DFT results

NaMg2Cr2F14 (space group C2/m)
functional: r2SCAN+U
formation energy: -3.0 eV atom⁻¹

PtFrClF₅ (space group Cm)
functional: r2SCAN
polycrystalline transverse sound velocity: 0.820 km/s
Debye temperature from elastic wave velocities: 99.33 K

NiMn2GeO6 (space group R3), (0001) surface
functional: r2SCAN+U
surface energy σ: 0.9 J/m²

K3SH (space group Pm-3m)
functional: WC
electron effective mass: 0.48 m_e

In₄AuCo₂Ti₄ (space group P2/m)
functional: BEEF-vdW
atomic volume: 18 Å³/atom

a-(SiO2)0.964(La2O3)0.036
functional: r2SCAN+rVV10
remark: a learned potential made the glass; the cells have voids
dens.: 2.48 g/cc

Ca3MgMnO6 (space group R-3c)
functional: HSE06
calculated energy band gap: 4.4 eV

MoGd₂O₆ (space group I4̄2m)
functional: r2SCAN
m*_DOS (electrons): 8.5 m_e
Nc at 300 K: 6.2e+20 per cm³
energy difference from the first conduction band to the next with the same spin: 0.52 eV
effective mass of a hole (m*h): 2.7 m_e
density of states effective mass of holes: 9.0 m_e
effective density of states at the valence band edge at 300 K: 6.7e+20 per cm³

MnCa₂Sb₂ (space group Cmc2₁)
functional: r2SCAN+rVV10 shifted to the HSE06 gap
RI at 589 nm (along a): 4.35
index of refraction along b at a wavelength of 589 nm: 4.15
index of refraction along c at a wavelength of 589 nm: 4.36

Zn₁₁AuBa (space group C2/m)
functional: r2SCAN
avg. Bader charge (Ba): 1.13 e
avg. Bader charge (Au): -0.97 e
avg. Bader charge (Zn): -0.01 e

C₁₃H₁₄FNO₂S₂Si (space group P1̄)
functional: r2SCAN + SOC
magnitude of the valence-band spin splitting: 0.00 meV
valence-band spin-splitting coefficient α: 0.00 eV Å
spin-splitting energy ΔE (CB): 0.00 meV
SOC-induced spin-splitting parameter α (conduction band): 0.00 eV Å

AgKF₂ (space group R3̄m)
functional: RPA@r2SCAN
formation energy: -1.9 eV atom⁻¹